## HgPdO₂ [P2₁/c, No. 14]
r2SCAN+rVV10 results
cell volume V: 113.8 Å³
number of formula units Z: 2

## vacancy-ordered double perovskite Cs2SnBr6 [Fm-3m]
optB86b-vdW results
cell volume V (36 atoms): 1259 Å³